{"compound": "Fe₃Pd₃Ni₂", "space_group": "Pmmm", "method": "DFT (PBEsol)", "unit-cell volume (Z = 1) [Å³]": 99.88, "volume per atom [Å³]": 12.49}
{"compound": "zinc-blende SiGe", "method": "DFT (PBEsol)", "unit-cell volume [Å³]": 171.7, "number of formula units Z": 4}
{"compound": "ordered Ga₀.₂₅Al₀.₇₅N", "space_group": "P3m1", "method": "DFT (PBEsol)", "unit-cell volume (8 atoms) [Å³]": 85.52}
{"compound": "Sc₅Sn₂Sb₂", "space_group": "Cmce", "method": "DFT (r2SCAN)", "unit-cell volume [Å³]": 862.2, "number of atoms in the cell": 36, "volume per atom [Å³]": 23.95}
{"compound": "Lu₂MoO₆", "space_group": "I4̄2m", "method": "DFT (r2SCAN)", "unit-cell volume (18 atoms) [Å³]": 242.5}
{"compound": "C₈H₆O₄S₂", "space_group": "P1̄", "method": "r²SCAN+D4", "unit-cell volume [Å³]": 215.6, "number of atoms in the cell": 20, "volume per atom [Å³]": 10.78}
{"compound": "KSr₂AsBr₂", "space_group": "P6̄m2", "method": "SCAN", "unit-cell volume [Å³]": 203.9, "number of atoms in the cell": 6}
{"compound": "MgMn3STe3", "space_group": "C2", "method": "DFT (r2SCAN)", "unit-cell volume (16 atoms) [Å³]": 464.3}
{"compound": "KTi(HPO4)(PO4)", "space_group": "Pc", "method": "r²SCAN+U", "unit-cell volume (Z = 2) [Å³]": 350.2, "volume per atom [Å³]": 13.47}
{"compound": "Co₃Ru₃Ge₂Si", "space_group": "P6̄2m", "method": "PET-OMat-S (machine-learned potential)", "unit-cell volume (9 atoms) [Å³]": 117.4}
{"compound": "Sn₃CdO₄", "space_group": "Amm2", "method": "vdW-DF3-opt2", "unit-cell volume (16 atoms) [Å³]": 278.0}
{"compound": "NiCu₆Ru₂", "space_group": "Immm", "method": "DFT (PBEsol)", "unit-cell volume [Å³]": 213.1, "number of formula units Z": 2, "volume per atom [Å³]": 11.84}
{"compound": "LaRhSiN", "space_group": "P4/nmm", "method": "SevenNet-l3i5 (machine-learned potential)", "unit-cell volume (Z = 2) [Å³]": 135.0}
{"compound": "Be₂HF₃", "space_group": "C2", "method": "DFT (r2SCAN)", "unit-cell volume [Å³]": 138.0, "number of atoms in the cell": 12}
{"compound": "Ti₃GeO₈", "space_group": "P3m1", "method": "rigid-ion Morse (force field)", "unit-cell volume [Å³]": 271.6, "number of atoms in the cell": 12, "volume per atom [Å³]": 22.63}
{"compound": "ZrPd₂", "space_group": "I4/mmm", "method": "r²SCAN+D3(BJ)-ATM", "unit-cell volume [Å³]": 102.1, "number of formula units Z": 2}
{"compound": "MnHfF₆", "space_group": "R3̄", "method": "DFT (PBEsol)", "unit-cell volume (hexagonal axes, Z = 3) [Å³]": 410.3}
{"compound": "fluorite-type CoSi2", "space_group": "Fm-3m", "method": "GFN1-xTB (tight binding)", "unit-cell volume (Z = 4) [Å³]": 164.2}
{"compound": "Ag₂AuSiSe₄", "space_group": "I4̄2m", "method": "r²SCAN+rVV10", "unit-cell volume [Å³]": 390.9, "number of formula units Z": 2}
{"compound": "GaTi₂SiN₅", "space_group": "P4/nmm", "method": "DFT (r2SCAN)", "unit-cell volume (Z = 2) [Å³]": 189.9}
{"compound": "LuOCl", "space_group": "P4/nmm", "method": "DFT (r2SCAN)", "unit-cell volume [Å³]": 98.04, "number of formula units Z": 2}
{"compound": "KNaHfCl₆", "space_group": "P3̄1c", "method": "r²SCAN+rVV10", "unit-cell volume [Å³]": 518.6, "number of formula units Z": 2, "volume per atom [Å³]": 28.81}
{"compound": "KLi₂AuO₂", "space_group": "I4mm", "method": "DFT (PBE)", "unit-cell volume [Å³]": 179.0, "number of atoms in the cell": 12, "volume per atom [Å³]": 14.92}
{"compound": "In₂Ga₃AlAs₆", "space_group": "P3m1", "method": "DFT (PBEsol)", "unit-cell volume (12 atoms) [Å³]": 293.6, "volume per atom [Å³]": 24.46}